{"formula": "monoclinic BeAs2", "sg": "C2/c, no. 15", "case": "300 K", "xc": "r2SCAN", "frequency at which the normalised accumulated lattice thermal conductivity reaches 50% [1/cm]": 60, "frequency at which the normalised accumulated lattice thermal conductivity reaches 90% [1/cm]": 141}
{"formula": "orthorhombic GaSrBa2", "sg": "Cmcm, no. 63", "xc": "r2SCAN+rVV10", "(ρλ)_max (worst transport axis) [×10⁻¹⁶ Ω m²]": 204}
{"formula": "orthorhombic CuAsSe", "sg": "Pbcn, no. 60", "case": "300 K", "xc": "r2SCAN", "median mean free path of heat carriers [nm]": 93, "median group speed of heat-conducting phonon modes [km/s]": 2.0, "median heat-carrier lifetime [ps]": 43}
{"formula": "trigonal AgRhRb2H6", "sg": "P-3m1, no. 164", "xc": "r2SCAN", "mean Bader atomic volume of rubidium [Å³]": 30.1, "mean Bader atomic volume of rhodium [Å³]": 16.8, "mean Bader atomic volume of silver [Å³]": 24.7, "mean Bader atomic volume of hydrogen [Å³]": 10.3}
{"formula": "amorphous Mg17.8Al12.4Si11.2O58.7", "xc": "r2SCAN", "remark": "a learned potential made the glass", "computed E_gap (incl. tail states) [eV]": 4.011}
{"formula": "orthorhombic W3Ti2Ta3", "sg": "Immm, no. 71", "case": "+1.6% strain applied along the [001] axis", "xc": "r2SCAN", "atomic volume [Å³ per atom]": 16.9}
{"formula": "RhGeTe3", "sg": "R-3", "case": "As on Te's site, in the growth that favours it most", "xc": "r2SCAN+rVV10 with HSE06 band edges", "defect formation energy with E_F halfway between the VBM and CBM [eV]": 0.89}
{"formula": "orthorhombic BiSc2S", "sg": "Pmmn, no. 59", "xc": "HSE06", "atomic volume [Å³ per atom]": 22.4}
{"formula": "trigonal Ga2SrBa2", "sg": "P-3m1, no. 164", "xc": "r2SCAN", "R(450 nm) [%]": 55, "R(550 nm) [%]": 58, "R(633 nm) [%]": 58, "R(650 nm) [%]": 60}
{"formula": "Cs3InP2", "sg": "Ibam", "xc": "PBEsol", "elastic Debye temperature θ_D [K]": 144.6}
{"formula": "CaP(10-10) (P-62m) on SiSe2(110) (Ibam)", "xc": "r2SCAN+rVV10 with HSE06 band edges", "barrier height for holes going from CaP to SiSe2 [eV]": 1.96, "barrier height for electrons going from SiSe2 to CaP [eV]": 0.331}
{"formula": "CaTh(PO4)2", "sg": "Pmmn", "xc": "r2SCAN", "mass density [g/cm³]": 4.90, "formation energy with respect to competing phases [meV per atom]": 7, "cohesive energy (E_coh) [eV per atom]": 6.34, "measured": "CaTh(PO4)2 (brabantite, monazite type, P21/c): density 5.26 g/cm³ (X-ray density, unheated natural mineral, X-ray diffraction)"}
{"formula": "MgO", "case": "Fe in an interstitial position, growth conditions most conducive to defect formation", "xc": "r2SCAN with HSE06 band edges", "remark": "further charges may be stable", "defect formation energy with E_F halfway between the VBM and CBM [eV]": 8.28}
{"formula": "rhombohedral As3Te2", "sg": "R-3m, no. 166", "xc": "vdW-DF3-opt2", "atomic volume [Å³ per atom]": 25.4}
{"formula": "Ru", "xc": "LDA (VWN)+SOC", "N(E) within ~0.2 eV of E_F [states/eV per atom]": 0.805, "average Fermi velocity [10⁵ m/s]": 6.482}
{"formula": "LiUO2(BO3)", "sg": "P21/c", "xc": "r2SCAN", "formation energy from the elements [eV per atom]": -2.92}
{"formula": "R3m InSe(0001) on C2/c Y2SiO5(10-1)", "xc": "r2SCAN+rVV10 with HSE06 band edges", "barrier height for holes going from InSe to Y2SiO5 [eV]": 2.03, "barrier height for electrons going from Y2SiO5 to InSe [eV]": -3.41}
{"formula": "(101) tetragonal ZnCuBa4 surface", "sg": "P4/mmm, no. 123", "case": "thickness t = 11.5 Å", "xc": "mBEEF", "vacuum work function [eV]": 2.45}
{"formula": "rhombohedral InB3P3Sb", "sg": "R3m, no. 160", "xc": "r2SCAN", "lowest zone-center optical phonon frequency (negative if imaginary) [1/cm]": 57.51}
{"formula": "Mg3MnO4", "sg": "Cmmm", "xc": "HSE06", "maximum absolute site-projected moment within Mn spheres [μB]": 4.22}
{"formula": "orthorhombic Mg5SrGe2", "sg": "Immm, no. 71", "case": "F in an interstitial position", "xc": "LDA", "binding energy E_b of one inserted F atom [eV]": 5.04, "change in cell volume induced by one extra fluorine atom [Å³]": 5.0, "change in total cell magnetisation on addition of one fluorine atom [μB]": 0.00}
{"formula": "monoclinic Ir2Sr2Ge2B", "sg": "C2/m, no. 12", "xc": "r2SCAN", "number of electrons in occupied 2p states per B atom": 2.5, "occupied B 2p band centre relative to E_F [eV]": -3.55}
{"formula": "hexagonal CoSc6Se2", "sg": "P-62m, no. 189", "xc": "r2SCAN", "K_0 [GPa]": 78}
{"formula": "Mg4Fe7In(SO4)8F8", "sg": "P-1", "xc": "r2SCAN+U", "remark": "the magnetic order is undecided", "largest atomic magnetic moment [μB]": 3.51, "spontaneous magnetization [T]": 0.08, "magnetic energy difference ΔE = E_other − E_FM (lowest-energy other order) [meV per magnetic atom]": -5}